- rhombohedral Rb4Y3ScS8 (R-3m): r2SCAN+rVV10 E above hull 9 meV per atom, E_coh 4.96 eV/atom, calculated density 3.60 g/cm^3
- orthorhombic cadmium titanium oxide (Pmc21): r2SCAN E above hull 26 meV per atom, E_coh 5.38 eV/atom, calculated density 6.28 g/cm^3; vs lab value: CdTiO3 (orthorhombic, Pnma): density = 6.5 g/cm³ (298 K)
- rhombohedral Ag3SF (R3): r2SCAN E above hull 27 meV per atom, E_coh 3.02 eV/atom, calculated density 6.45 g/cm^3
- orthorhombic Na2PdSeS (Cmc21): r2SCAN E above hull 5 meV per atom, E_coh 3.32 eV/atom, calculated density 4.11 g/cm^3
- LiThPdIn (F-43m): r2SCAN E above hull 52 meV per atom, E_coh 4.11 eV/atom, calculated density 9.23 g/cm^3, formation enthalpy with spin-orbit coupling -0.618 eV/atom
- rhombohedral Ba2CmTaO6 (R-3): r2SCAN E above hull 0.0 meV per atom, E_coh 6.64 eV/atom, calculated density 8.45 g/cm^3, net magnetic moment 0.00 μB per formula unit, formation enthalpy with spin-orbit coupling -3.345 eV/atom
- orthorhombic CaGe2O5 (Pbam): r2SCAN E above hull 0.0 meV per atom, E_coh 5.29 eV/atom, calculated density 5.08 g/cm^3; vs lab value: CaGe2O5 (phase not stated): density = 4.86 g/cm³
- CsPr(SeO4)2 (P-3): r2SCAN (remark: 4f levels left out) E above hull 49 meV per atom, calculated density 3.81 g/cm^3
- triclinic C22H12N6NiS4 (P-1): r2SCAN+rVV10 E above hull 278 meV per atom, E_coh 5.31 eV/atom, calculated density 1.72 g/cm^3
- monoclinic Zn2MnWO6 (P21/c): r2SCAN+U E above hull 101 meV per atom, calculated density 7.18 g/cm^3
- triclinic C28H28MnN6O12 (P-1): r2SCAN+rVV10 E above hull 161 meV per atom, E_coh 5.07 eV/atom, calculated density 1.67 g/cm^3
- orthorhombic Tl2InSn2Cl7 (Imm2): r2SCAN+rVV10 E above hull 118 meV per atom, E_coh 3.06 eV/atom, calculated density 4.18 g/cm^3, formation enthalpy with spin-orbit coupling -1.069 eV/atom
- monoclinic Ba2Mn(PO4)2 (P21/c): r2SCAN+U E above hull 0.0 meV per atom, calculated density 4.42 g/cm^3
- triclinic Co2V3W(PO4)6 (P1): r2SCAN+U E above hull 28 meV per atom, calculated density 3.87 g/cm^3
- zircon-type ScVO4 (I41/amd): r2SCAN E above hull 0.0 meV per atom, E_coh 6.48 eV/atom, calculated density 3.78 g/cm^3; vs lab value: density = 3600 kg/m³, or 3.6 g/cm³
- rhombohedral SrSn3I8 (R-3m): r2SCAN+rVV10 E above hull 7 meV per atom, E_coh 2.87 eV/atom, calculated density 4.79 g/cm^3, formation enthalpy with spin-orbit coupling -0.851 eV/atom
- orthorhombic titanium(III) oxychloride (Pmmn): r2SCAN+U+rVV10 E above hull 0.0 meV per atom, calculated density 3.21 g/cm^3; vs lab value: density = 3.14 g/cm³ (298 K)
- Cr2TiO8 (C2/c): r2SCAN+rVV10 E above hull 92 meV per atom, E_coh 5.27 eV/atom, calculated density 3.08 g/cm^3
- monoclinic (H3O)2HfF6 (C2/c): r2SCAN+rVV10 E above hull 0.0 meV per atom, E_coh 4.42 eV/atom, calculated density 4.10 g/cm^3, formation enthalpy with spin-orbit coupling -2.300 eV/atom
- orthorhombic K2NaFeO3 (Cmme): r2SCAN+U E above hull 0.0 meV per atom, calculated density 2.99 g/cm^3
- triclinic FeTc2F8 (P-1): r2SCAN+U E above hull 14 meV per atom, calculated density 4.48 g/cm^3
- triclinic Bi2Cu5B4O14 (P-1): r2SCAN E above hull 28 meV per atom, E_coh 5.14 eV/atom, calculated density 5.58 g/cm^3, formation enthalpy with spin-orbit coupling -1.568 eV/atom
- Ba4Cu3TiO9 (Pm-3n): r2SCAN+U E above hull 20 meV per atom, calculated density 6.30 g/cm^3
- r-BN (R3m): r2SCAN+rVV10 E above hull 0.0 meV per atom, E_coh 6.96 eV/atom, calculated density 2.34 g/cm^3; vs lab value: density = 2.29 g/cm³ (r-BN); BN (phase not stated): cohesive energy = 309 kcal/mol